DFT results

Formula, Symmetry, Theory, Result
PbSi4C5, I-4, PBE+D3(BJ), unit-cell volume 230.7 Å³; number of atoms in the cell 20; volume per atom 11.54 Å³
HfSiC2, P3m1, SevenNet-0 (machine-learned potential), unit-cell volume 104.0 Å³; number of atoms in the cell 8